Computed values

Calculations on TlMnIO₆ in P312 with r²SCAN yield a mean Mn spin moment together with the spin it induces in its surroundings of 3 Bohr magnetons.
Calculations on ZrFe₅Si₃ in P4/mmm with r²SCAN yield a calculated density of 6.45 g/cm³, an E_hull (compound itself excluded from the hull) of 13 meV atom⁻¹, an E_coh of 5.18 eV per atom and a density of states at the Fermi level of 0.42 per eV per atom.
With r2SCAN+U+rVV10, we obtain for C₄H₁₄N₂O₁₀Te₂V₂ in P2₁/c a hole DOS effective mass of 4.7 m_e, a valence-band effective DOS at 300 K of 2.6e+20 per cm³ and an energy separation between the two highest valence bands of 0.02 eV.
With BLYP, we obtain for a Sc substitutional on Zr in ZrNbW₄ in F4̄3m (site fraction 1/4) (remark: doubtful: it includes the strain energy of another functional's geometry) an energy of substitution of -0.04 eV.
Calculations on SrMgSi in Pnma with r2SCAN+SOC (remark: The undoped crystal's own electrons and holes change the coefficient by 10 μV/K or more up to 10¹⁸ per cm³ at 300 K, up to 10¹⁹ at 600 K and up to 10²⁰ at 900 K, and the second set's often at heavier doping and lower temperature too. Those values, of which some even have their sign reversed, hang on the gap, and on giving electrons and holes the same relaxation time. r2SCAN usually makes a gap too narrow. HSE06 gives these bands a gap of 0.35 eV) yield an intrinsic σ/τ along the a axis at 300 K of 0.014 ×10¹⁸ per Ω m s, an intrinsic σ/τ along the a axis at 600 K of 0.34 ×10¹⁸ per Ω m s, an intrinsic σ/τ along the a axis at 900 K of 1.4 ×10¹⁸ per Ω m s, an undoped electrical conductivity over relaxation time along the b axis at 300 K of 0.034 ×10¹⁸ per Ω m s, an undoped electrical conductivity over relaxation time along the b axis at 600 K of 0.96 ×10¹⁸ per Ω m s and an undoped electrical conductivity over relaxation time along the b axis at 900 K of 3.7 ×10¹⁸ per Ω m s.
With r²SCAN, we obtain for CoRhIr₂ in I4/mmm a Co-site μ_spin magnitude (incl. SOC) of 2.10 Bohr magnetons, an Ir-site μ_spin magnitude (incl. SOC) of 0.30 Bohr magnetons and a total spin moment M_spin with spin–orbit coupling (SOC) of 2.64 μB per formula unit.
With r2SCAN+rVV10, we obtain for KY2AuTe4 in Cmcm an E_f of -1.33 eV per atom.
Calculations on BaSr₃Cu₈(BO₃)₈ in P222 with r2SCAN shifted to the HSE06 gap yield a long-wavelength limit of the optical refractive index n∞ of 1.73, an ε_inf of 3.00, an index of refraction n for 589 nm light of 1.76, a Δn(λ → ∞) of 0.210, a Δn at 589 nm of 0.243 and an Abbe number of 30.
Calculations on a Li substitutional on Si in orthorhombic silicon disulfide (site fraction 1/12) with HSE06+D3(BJ) yield a calculated maximum gap around the Fermi energy of 2.182 eV, a calculated HOMO-LUMO energy gap ΔEHL of 1.302 eV, a net spin magnetisation per cell of 1 Bohr magnetons and a highest spin moment of any atom of 0.370 Bohr magnetons.
Calculations on a pair made of an interstitial H atom and a N substitutional on O in monoclinic hafnia in P2₁/c with HSE yield an ε(+2/0) − Ev of 1.58 eV, an Ec − ε(+2/0) of 4.11 eV, an ε(0/-2) − Ev of 4.58 eV and an Ec − ε(0/-2) of 1.11 eV.
With r²SCAN, we obtain for HfPd₂Zn₃ in P6/mmm a C11 of 228 GPa, a C12 of 118 GPa, a C13 of 96.7 GPa, a C33 of 260 GPa and a C44 of 50.3 GPa.
With PET-MAD-S 1.6 (machine-learned potential), we obtain for Ga₂At₃ in I4₁/amd (biaxially strained by +0.75% in the (110) plane) a softest optical mode frequency at q = 0 (negative if unstable) of -40.23 cm-1.
Calculations on KBa₂SbO₅ in Immm with GAM yield a calculated band gap of 2.66 eV.
Calculations on K3CaY3Sc6Ni6Bi8Se3 in P3m1 with r2SCAN+rVV10 yield a weighted surface energy of the Wulff shape of 0.47 J/m², a percentage of total facet area from the dominant form in the equilibrium morphology of 70 %, an ECS flatness of 4.2, an elongation ratio of the Wulff shape of 1, a sphericity of the Wulff shape of 0.65 and an E_form (5 nm NP) of -0.832 eV per atom.
Calculations on Hf(CN₂)₂ (hafnium carbodiimide) in P4₂/mnm (compare: mixture) with GGA-PBEsol yield a volume V from the PBE functional revised for solids (PBEsol) of 17.02 Å³ per atom and a PBEsol formation enthalpy ΔHf at 0 K of -0.517 eV per atom.
Calculations on Ni₃AlO₆ in P3̄m1 with r²SCAN yield a mean atomic volume of 9.8 Å³ per atom.
With r2SCAN shifted to the HSE06 gap, we obtain for Na3VOS3 in Pnma a real part of the refractive index for E ∥ a at 589 nm of 2.04, a refractive index n along [010] at λ = 589 nm of 2.46 and a real part of the refractive index for E ∥ c at 589 nm of 2.40.
Calculations on Cs₄Mg₃F₁₀ in Cmce with r²SCAN yield a static dielectric constant of 7.4.
Calculations on CaNbO₃ in P1̄ with HSE yield a calculated band gap of 1.89 eV.
With r²SCAN, we obtain for MoGa₃ in C2/m a Fermi-level DOS projected onto Mo 4d orbitals (per eV per Mo atom) of 0.091, a Fermi-level DOS projected onto Ga 4s orbitals (per eV per Ga atom) of 0.001 and a Fermi-level DOS projected onto Ga 4p orbitals (per eV per Ga atom) of 0.006.
Calculations on ScNiCr₂O₆ in R3 (-3.6% [112̄0] uniaxial strain) with GGA-PBEsol yield an electronic DOS in a window of about ±0.2 eV centered on the Fermi energy of 0.480 states/eV per atom, a spin polarization around the Fermi energy of 99.89 %, a highest spin moment of any atom of 2.420 Bohr magnetons, a strain-induced change in total energy of 8.725 meV atom⁻¹ and a uniaxial tensile stress (negative in compression) of -7.680 GPa.
Calculations on Rb₄CrBr₆ in P4/mnc with r2SCAN+U+rVV10 yield a calculated smallest direct band-gap energy Eg,dir of 1.36 eV.
Calculations on RbKGeSe₂S in C2/m with r2SCAN+rVV10 yield an avg. Bader charge (Rb) of 0.83 e, an avg. Bader charge (K) of 0.82 e, an avg. Bader charge (Ge) of 1.15 e, an avg. Bader charge (Se) of -0.87 e and an avg. Bader charge (S) of -1.07 e.
Calculations on K2LiGaBi2 in Ibam with r2SCAN+rVV10 yield an a-axis hole effective mass of 0.28 m_e, an effective hole mass along the crystallographic c axis of 0.48 m_e and a m*h,b of 30 m_e.
Calculations on BaBiRuO₆ in P312 with HSE yield a calculated smallest direct band-gap energy Eg,dir of 2.18 eV.
Calculations on Ca₂Cu₆Sb₅ in I4/mmm with r²SCAN yield a DOS at EF with SOC of 0.21 per eV per atom.
With r2SCAN+U, we obtain for Cu2FeScO4 in P-3m1 an electric field gradient (EFG) Vzz at scandium nuclei of 2.88 ×10²¹ V/m², an asymmetry parameter of the electric field gradient at Sc of 0.00, an abs(CQ) for Sc of 15.3 MHz and a highest Sc NQR frequency of 3.29 MHz.
Calculations on GeSc₂S₂Te₂ in Imm2 (-0.75% [010] uniaxial strain) with PBE0 yield a calculated band gap of 0.77 eV.
With r2SCAN+rVV10 with HSE06 band edges, we obtain for interstitial Se in orthorhombic Bi2Se3 in Pnma (remark: further charges may be stable) a photoluminescence linewidth at 300 K for recombination of a valence-band hole with the defect in charge state -2 of 0.34 eV.
With PET-OMat-S (machine-learned potential), we obtain for CaRu₃SnGe in P6̄m2 a softest optical mode frequency at q = 0 (negative if unstable) of -96.68 cm-1.
Calculations on Ba₆TeS₅ in C2/m (300 K) with r2SCAN+rVV10 yield an a-axis phonon thermal conductivity κph of 3.2 W m-1 K-1, a b-direction phonon thermal conductivity kph of 2.9 W m-1 K-1 and a κ_lat (c axis) of 3.3 W m-1 K-1.
Calculations on a missing Ti atom in karrooite (magnesium dititanate) with r2SCAN with HSE06 band edges (remark: further charges may be stable) yield a ZPL of the conduction-band-to-defect transition (initial charge state -1) of 2.27 eV, a reorganization energy for electron capture by the q = -1 defect of 1.44 eV, a mean phonon energy Eph for capture of an electron by the -1 charge state of 81 meV, a lower-bound Huang-Rhys factor for capture of an electron by the defect with charge -1 of 17.8 and a classical nonradiative multiphonon (NMP) barrier for electron capture in charge state -1 of 0.12 eV.